Calculated properties

Crystal, Space group, Theory, Result
Cr2FeN, P63/mmc, GGA-PBEsol, volume of the conventional unit cell (8 atoms) 75.38 Å³
IrO6SnSr2, P4/mmm, GGA-PBE, unit cell volume 134.7 Å³; number of atoms in the cell 10
Cd6HfO8, Fm-3m, HSE06 hybrid DFT, unit cell volume 828.6 Å³; number of formula units Z 4; volume per atom 13.81 Å³
Sn4S6TeSe, R3m, PET-OMAD-S+D3(BJ) (machine-learned potential), cell volume V (hexagonal axes) 831.1 Å³; number of formula units Z 3; volume per atom 23.09 Å³
MgNi2Al9, I41/amd, r2SCAN meta-GGA, volume of the unit cell 749.3 Å³; number of atoms in the cell 48; volume per atom 15.61 Å³
Cu2Al2Te2SeS, P1, DFT-LDA, unit-cell volume 180.2 Å³; number of formula units Z 1; volume per atom 22.53 Å³
IrPS, P21/c, r2SCAN meta-GGA, volume of the conventional unit cell (Z = 4) 187.8 Å³
Hf2N2S, Immm, PET-MAD-S 1.6 (machine-learned potential), volume of the conventional unit cell 165.8 Å³; number of formula units Z 2
AuK3Si4, Pmmn, r2SCAN meta-GGA, volume of the unit cell 466.1 Å³; number of atoms in the cell 16
PtSn4, Ccce, r2SCAN meta-GGA, cell volume (20 atoms) 479.0 Å³
ZnSnO3, R3c, rigid-ion Morse (force field), "unit cell volume (hexagonal axes, Z = 6) 330.8 Å³"
Hf2CSn, R3m, DFT-LDA, "unit cell volume (hexagonal axes, Z = 3) 199.2 Å³; volume per atom 16.60 Å³"
Ir4La2NiP3, P-4m2, r2SCAN meta-GGA, unit cell volume (Z = 1) 168.7 Å³
Ag12Ga3Sn, P4/mmm, r2SCAN+D3(BJ), conventional cell volume (16 atoms) 272.1 Å³
Al2O6PbZn, P-6m2, GGA-PBE, conventional cell volume (Z = 1) 119.3 Å³
CoV4Zn4, I4/mmm, r2SCAN meta-GGA, volume of the unit cell (Z = 2) 236.7 Å³
Bi3Sr5, P63/mcm, GGA-PBEsol, cell volume (16 atoms) 596.4 Å³
BrCl2Rb3, P4/mmm, r2SCAN+rVV10, unit cell volume 185.0 Å³; number of formula units Z 1
BaIn3Sr3, R-3m, r2SCAN meta-GGA, "conventional cell volume (hexagonal axes, Z = 3) 826.8 Å³"
CaTe2Zn, R-3m, vdW-DF-cx, "unit cell volume (hexagonal axes, Z = 3) 333.7 Å³; volume per atom 27.81 Å³"
Ba3CF7O3Sc, Cmcm, r2SCAN+rVV10, volume of the unit cell (Z = 4) 905.4 Å³
B21N5O24, R32, HSE06 hybrid DFT, "conventional cell volume (hexagonal axes, Z = 3) 2746 Å³; volume per atom 18.31 Å³"
chalcopyrite BeSiAs2, I-42d, PET-OMAD-S (machine-learned potential), unit cell volume 300.8 Å³; number of formula units Z 4
CdF4Fe, Cmmm, r2SCAN+U, volume of the conventional unit cell (Z = 2) 164.3 Å³